| crystal | symmetry | case | theory | wavenumber of the lowest-lying optical phonon at the Brillouin zone centre (negative if imaginary) [1/cm] |
|---|---|---|---|---|
| tetragonal AuTiZr$_{2}$ | P4/mmm, #123 | -0.8% biaxial strain in the (100) plane | EAM (force field) | 70.61 |